Computed values

At the r2SCAN+U level, manganese monoxide (MnO) [R3̄m] shows a total spin moment of 0.00 μB per formula unit.
At the PBE level, CrPtCs₄Se₄ [P2₁] shows a total spin moment of 0.00 μB per formula unit.
At the r2SCANh level, CdLa₃NaO₆ [R3̄c] shows a total spin moment of 0.00 μB per formula unit.
At the PBE+U level, MnCdC₂O₆ [R3̄] shows a total spin moment of 0.00 μB per formula unit.
At the r2SCAN+rVV10 level, Y166 (YMn₆Sn₆) [P6/mmm] (remark: the magnetic order is undecided) shows a total spin moment of 20.35 μB per formula unit.
According to r2SCAN, CaCr2Bi2 [I4/mmm] has a total spin moment of 0.00 μB per formula unit.
According to r2SCAN+rVV10, V2SI2 [I4mm] has a total spin moment of 0.00 μB per formula unit.
At the PBE0 level, NaTiO₅P [Cc] shows a total spin moment of 0.00 μB per formula unit.
At the PBE+U level, AlRhGd [Pnma] (remark: other calculations of this phase find no net moment) shows a total spin moment of 7.23 μB per formula unit.
At the r2SCAN+D3(BJ) level, VW₂Se₄Te₂ [P3m1] shows a total spin moment of 1.00 μB per formula unit.
At the r2SCAN level, ZnAu2SiO4 [Pc] shows a total spin moment of 0.00 μB per formula unit.
At the r2SCAN level, Ba4CoMoO8 [Cmmm] shows a total spin moment of 0.00 μB per formula unit.